stishovite (silica) in #136 | DFT-LDA | conventional cell volume (6 atoms): 46.32 Å³ | volume per atom: 7.720 Å³
ZrHfSc$_2$Y$_2$O$_{10}$ in #8 | SevenNet-0 (machine-learned potential) | conventional cell volume (32 atoms): 476.7 Å³ | volume per atom: 14.90 Å³
NiCoSi$_4$ in #12 | DFT-LDA | conventional cell volume: 149.4 Å³ | number of formula units Z: 2
GaIr$_2$ZrY in #22 | GGA-PBEsol | conventional cell volume (20 atoms): 386.4 Å³